| crystal | space group | system | theory | remark | average electron effective mass [mₑ] | measured |
|---|---|---|---|---|---|---|
| hexagonal La2O2S | P-3m1 | +2.4% biaxial strain in the (0001) plane, other dimensions held | PBE+D3(BJ) | - | 1.05 | - |
| antifluorite dipotassium sulfide | - | - | PBEsol | - | 0.35 | - |
| lithium azide | R-3m | - | AM05 | - | 1.79 | - |
| Cs4TiSe4 | P-43m | - | PBEsol | - | 1.63 | - |
| O3-NaScO2 | R-3m | - | PBEsol | doubtful | 1.11 | - |
| InAlSn2O6 | R3 | biaxially strained by +1% in the (0001) plane | PBEsol | - | 1.26 | - |
| CaAl2Si2-type BaMg2As2 | - | - | mBJ | - | 0.42 | - |
| SrCrMoS4 | Pm | - | r2SCAN+rVV10 | - | 2.65 | - |
| SnSiO4 | I-4 | -3.6% axial strain along [001] at fixed cross-section | PBEsol | - | 0.58 | - |
| cubic BAs | F-43m | -0.8% biaxial strain in the (111) plane | BLYP | - | 0.32 | - |
| rhombohedral potassium metaniobate | - | P = 4 GPa | optB88-vdW | - | 0.61 | - |
| carbon | Fd-3m | uniaxial strain ε = +1.6% along [001] | PBE+D4 | - | 0.40 | unstrained C (diamond, Fd-3m): electron mass 0.386 m_e (single crystal, conductivity, time-resolved cyclotron resonance) |